Simulation summary

MoGa5 (R-3c) | r2SCAN meta-GGA | Drude plasma frequency: 4.42 eV | RMS Fermi velocity: 7.43 ×10⁵ m/s | ρλ: 19.6 ×10⁻¹⁶ Ω m² | lowest Drude plasma frequency: 4.35 eV | plasma frequency along the direction where it is highest: 4.55 eV | resistivity × MFP along the best axis: 17.9 ×10⁻¹⁶ Ω m²
Sr0.333Ca2.667SiO (Pnma), random solid solution | HSE06 hybrid DFT (remark: The cell didn't keep the structure that is given, since the atoms of one kind of site moved 0.18 Å together, so its values are those of a distorted form) | computed band gap with SOC: 0.56 eV
ScFe6Sn4Ge2 (P6/mmm) | DFT (PBEsol) | room-temperature resistivity: 160 micro-ohm cm
CdFe2Br8 (C2/m) | r²SCAN+U+rVV10 | minimum iron–bromine bond distance d_min: 2.30 angstrom | minimum cadmium–bromine bond distance d_min: 2.77 angstrom
Ca2P2S6 (P21/c), missing S atom (V_S), site 4e at 0.27 0.69 0.95, in the growth that favours it most | r²SCAN with HSE06 band edges (remark: further charges may be stable) | E_form (E_F at midgap): 0.82 eV
Ni5(SeO3)4Br2 (P-1) | r²SCAN+U | B/G: 1.91 | speed of longitudinal sound waves: 4.57 km s⁻¹ | speed of sound (transverse waves): 2.54 km s⁻¹ | average sound speed v_avg: 2.83 km s⁻¹ | Debye characteristic temperature: 344 K | κ_L,min: 0.89 W m-1 K-1
Ca2VO4Cl (Pbcm), F substituting for O (F_O), site 8e at 0.21 0.57 0.03 | r²SCAN with HSE06 band edges (remark: further charges may be stable) | ZPL energy for hole capture by the 0 charge state: 3.11 eV | relaxation energy for hole capture in charge state 0: 1.26 eV | average phonon energy ⟨ħω⟩ for hole trapping at a defect of charge 0: 64 meV | lower bound on the HR factor for hole capture at charge 0: 19.6 | peak emission energy E_em for hole capture at charge 0 (if radiative): 1.85 eV
potassium hexafluoroplatinate(IV) (P-3m1) | r2SCAN meta-GGA | E(VB) − E(VB−1): 0.00 eV